Mg16PdAl12 (Cm) was studied in DFT-r2SCAN, where its average partial charge on magnesium by Bader partitioning equals 1.41 e, its average partial charge on palladium by Bader partitioning equals -2.97 e and its average partial charge on aluminum by Bader partitioning equals -1.63 e.